| crystal | symmetry | method | result |
|---|---|---|---|
| YSc3InN5 | Imm2 | PBEsol | unit-cell volume 241.7 Å³; number of formula units Z 2 |
| In2GaPAs2 | Immm | LDA | unit cell volume (12 atoms) 246.4 Å³ |
| Sr2ReTcO6 | R-3 | r2SCAN | unit cell volume (hexagonal axes) 372.9 Å³; number of formula units Z 3; volume per atom 12.43 Å³ |
| Sr3Ag2Mg2P4 | P-3m1 | PET-OMAD-S (machine-learned potential) | unit cell volume 249.3 Å³; number of atoms in the cell 11; volume per atom 22.66 Å³ |
| VCrNi14 | P4/mmm | r2SCAN | unit-cell volume 171.7 Å³; number of formula units Z 1 |
| Li2Au | I4/mcm | MACE-MPA-0 (machine-learned potential) | unit cell volume 223.2 Å³; number of atoms in the cell 12 |
| In4AlP3Sb2 | Imm2 | PET-MAD-S 1.6 (machine-learned potential) | unit cell volume 560.2 Å³; number of atoms in the cell 20; volume per atom 28.01 Å³ |
| ZrSnS4 | P2_1 | r2SCAN | cell volume (12 atoms) 263.8 Å³; volume per atom 21.98 Å³ |
| Au5Pd2Zn | I4/mmm | PBEsol | volume of the unit cell (Z = 2) 255.0 Å³ |
| Y5Ge6 | Cmmm | r2SCAN | volume of the unit cell 491.0 Å³; number of atoms in the cell 22 |
| L10 FeNi | - | PBEsol | cell volume V 21.51 Å³; number of atoms in the cell 2; volume per atom 10.76 Å³ |
| Hf5S4 | I4/m | PBEsol | cell volume (18 atoms) 341.2 Å³ |